First-principles data

When TiW<sub>3</sub>B<sub>4</sub> (Pmm2, no. 25) (spin-orbit: if heavy) is calculated with the Boltzmann equation for a metal (on r2SCAN's electron-phonon coupling, with PBEsol's spin-orbit correction), the phonon-limited electrical resistivity at 300 K (r2SCAN, including any spin-orbit correction) is 17.35 μΩ cm, the phonon contribution to the resistivity at T = 300 K along the best-conducting axis is 13.74 μΩ cm, the maximum-to-minimum directional resistivity ratio is 1.72, the electron mean free path λ at 300 K (r2SCAN, with any SOC correction) is 7.2 nm, the Drude relaxation time at 300 K (r2SCAN, with any spin-orbit correction) is 10.1 fs and the r2SCAN resistivity of a square wire of width 8 nm at 300 K, including any spin-orbit correction is 24.8 μΩ cm.